| formula | symmetry | functional | result |
|---|---|---|---|
| orthorhombic ZnSr2O3 | #71 | HSE06 | volume of the conventional unit cell (Z = 2) 179.3 Å³ |
| rhombohedral Pr5BaP4 | #166 | r2SCAN+rVV10 | volume of the conventional unit cell (hexagonal axes, Z = 3) 953.1 Å³ |
| In2AsAlN4 | I-4 | MACE-MPA-0 (machine-learned potential) | volume of the conventional unit cell (16 atoms) 231.5 Å³; volume per atom 14.47 Å³ |
| tetragonal GaIn4PAs4 | #107 | PBE | volume of the conventional unit cell 449.6 Å³; number of formula units Z 2; volume per atom 22.48 Å³ |